DFT results

Calculations on KSnO2 (P-1) with r²SCAN + SOC yield an energy separation of the spin-split valence bands of 0.00 meV, an α (VB spin splitting) of 0.00 eV Å, a spin splitting of the conduction band of 0.00 meV and a SOC-induced spin-splitting parameter α (conduction band) of 0.00 eV Å.